First-principles data

In4PSb3 (Cm)
functional: PET-OMat-S (machine-learned potential)
unit cell volume: 543.0 Å³
number of atoms in the cell: 16

BaAgSb (P63/mmc)
functional: PET-OMat-S (machine-learned potential)
unit cell volume: 195.0 Å³
number of atoms in the cell: 6

Al2Se5 (I4/m)
functional: PET-OMAD-S (machine-learned potential)
unit cell volume: 329.1 Å³
number of formula units Z: 2
volume per atom: 23.51 Å³

La3 Mg1 Y2 (P4/mmm)
functional: DFT (r2SCAN)
unit-cell volume (Z = 1): 208.1 Å³

VWN2 (Pmm2)
functional: DFT (PBEsol)
unit-cell volume (Z = 1): 37.10 Å³

ZrNiBeB (Cmcm)
functional: DFT (r2SCAN)
cell volume: 183.2 Å³
number of atoms in the cell: 16

brannerite-type MnV2O6 (C2/m)
functional: r²SCAN+U+rVV10
volume of the unit cell (18 atoms): 198.9 Å³
volume per atom: 11.05 Å³

Al1 B5 N6 (Cm)
functional: PET-MAD-S 1.6 (machine-learned potential)
cell volume V (Z = 2): 158.7 Å³

barium zinc oxide (BaZnO₂) (Fd3̄m)
functional: r²SCANh
conventional cell volume: 618.6 Å³
number of atoms in the cell: 32

Be1 Cu1 Li1 (Imma)
functional: DFT (PBE)
unit-cell volume: 140.6 Å³
number of formula units Z: 4

Al5 Ir1 Y3 (P6̄2m)
functional: DFT (r2SCAN)
cell volume V (9 atoms): 184.8 Å³

Au2 Hf1 Mg1 (Fm3̄m)
functional: SevenNet-0 (machine-learned potential)
volume of the conventional unit cell (16 atoms): 301.5 Å³

diindium trioxide (In₂O₃) (Pnma)
functional: DFT (PBE)
volume of the conventional unit cell: 255.4 Å³
number of formula units Z: 4

CaIn2O4 (P21/m)
functional: SevenNet-0+D3(BJ) (machine-learned potential)
unit cell volume: 200.8 Å³
number of atoms in the cell: 14
volume per atom: 14.34 Å³

Mg2Zn3O5 (I4/mmm)
functional: DFT (r2SCAN)
unit cell volume: 191.6 Å³
number of formula units Z: 2

Mn5Co6Ge (P-3m1)
functional: DFT (r2SCAN)
conventional cell volume (Z = 1): 137.6 Å³

CrCo2In (Fm-3m)
functional: WC
volume of the unit cell (16 atoms): 205.5 Å³

In2GaAlP4 (Pmm2)
functional: GFN1-xTB (tight binding)
unit cell volume: 190.7 Å³
number of formula units Z: 1
volume per atom: 23.83 Å³

O12 Ti6 V1 (P1)
functional: r²SCAN+U
cell volume (19 atoms): 194.0 Å³

Mo2 Nb3 Rh1 (P4/mmm)
functional: DFT (PBEsol)
volume of the unit cell: 96.68 Å³
number of formula units Z: 1
volume per atom: 16.11 Å³

F10 Ir1 Rb4 (I4/m)
functional: DFT (r2SCAN)
cell volume V (Z = 2): 568.8 Å³
volume per atom: 18.96 Å³

Bi1 Ga1 O3 (C2/m)
functional: PET-OMat-S (machine-learned potential)
conventional cell volume: 276.1 Å³
number of formula units Z: 4

Co1 Ge1 Mn1 Ti1 (F4̄3m)
functional: r²SCAN+rVV10
volume of the unit cell: 190.4 Å³
number of atoms in the cell: 16

Au2 Si2 U1 (I4/mmm)
functional: DFT (PBEsol)
cell volume: 178.4 Å³
number of formula units Z: 2
volume per atom: 17.84 Å³